Calculated properties

According to r²SCAN with HSE06 band edges, S on O's site in xenotime YPO4 (I41/amd) (remark: further charges may be stable) has a (2+/0) transition level above the valence band of 1.53 eV, a (2+/0) transition level below the conduction band of 6.29 eV, a (0/2−) transition level above the valence band of 6.21 eV and a (0/2−) transition level below the conduction band of 1.61 eV. According to HSE06, the Mo–vacancy complex (Mo_W–V_W) in 2H-tungsten disulfide has an E_bind (energy released on pairing) for p-type limit, EF = Ev of -0.10 eV, an E_bind (energy released on pairing) for EF = Ev + Eg/2 of -0.02 eV and an E_bind (energy released on pairing) for neutral pair from neutral constituents of -0.10 eV. At the r²SCAN+rVV10 level, NaGa5S8 (P-42m) shows a magnetic moment per atom of 0.00 μB/atom. At the r²SCAN+rVV10 level, amorphous Ti92Pb8 oxide (remark: a learned potential made the glass; this method failed its lab check; its conductivities tend to be low) shows a 100 K thermal conductivity by the Allen-Feldman (AF) method of 0.474 W/(m·K), a 150 K thermal conductivity by the Allen-Feldman (AF) method of 0.708 W/(m·K), a 200 K thermal conductivity by the Allen-Feldman (AF) method of 0.879 W/(m·K), a 250 K thermal conductivity by the Allen-Feldman (AF) method of 1.00 W/(m·K), a 400 K thermal conductivity by the Allen-Feldman (AF) method of 1.20 W/(m·K) and a 500 K thermal conductivity by the Allen-Feldman (AF) method of 1.26 W/(m·K). According to PBEsol, hexagonal Ni₂PbGa₂ (P6₃/mmc, #194) (in the unit cell of Pt₂PbGa₂) has a bulk modulus B0 of 39 GPa. At the r²SCAN+rVV10 level, K2TeBr4 (I4/mmm) shows an occupation n_4p per Br atom of 5.5 and an occupied Br 4p band centre relative to the VBM of -2.52 eV. At the r²SCAN level, rhombohedral Na₄Sc₃RuO₈ (R-3m, #166) shows an energy separation to the next valence band of the same spin of 0.05 eV. According to r²SCAN, orthorhombic PmBiPa₂O₈ (Pmmm, #47) has an n-type DOS effective mass of 1.5 m0, a conduction band effective density of states Nc at room temperature of 4.5e+19 per cm³, a CB1–CB2 separation of 0.27 eV, a mh* of 0.93 m0, a m*_DOS,h of 1.1 m0 and an effective valence band density of states (300 K) of 2.8e+19 per cm³. According to r²SCAN+SOC, p-type carriers in monoclinic Sb(SeO₃)F (P2₁/m, #11) has a largest ratio of power factor to scattering time at room temperature of 25 ×10¹⁰ W/(m K² s), a largest ratio of power factor to scattering time at 600 K of 56 ×10¹⁰ W/(m K² s) and a largest ratio of power factor to scattering time at 900 K of 71 ×10¹⁰ W/(m K² s). At the r²SCAN level, cubic FeNiRhCu (F-43m, #216) shows an occupation n_3d per Fe atom of 6.5, an iron 3d band centre (filled states only, Fermi level at zero) of -3.40 eV, an occupation n_3d per Ni atom of 8.8, a nickel 3d band centre (filled states only, Fermi level at zero) of -1.99 eV, an occupation n_4d per Rh atom of 8.5 and a rhodium 4d band centre (filled states only, Fermi level at zero) of -2.74 eV. According to HSE06+D3, monoclinic Ga₃TeSe₂ (C2/m, #12) has an a-axis length of 17.27 Å, a unit-cell edge length b of 3.879 Å, a c-axis length of 10.16 Å, a volumetric mass density of 5.030 g/cm^3, a nearest-neighbor distance averaged over all atoms of 2.481 Å and a lattice angle β of the conventional cell of 106.2 deg. At the r²SCAN+rVV10 with HSE06 band edges level, a Cu vacancy in orthorhombic BaYCuTe₃ (Cmcm, #63) (under the most favorable growth conditions for the defect) shows a formation energy with the Fermi level at midgap of 0.00 eV.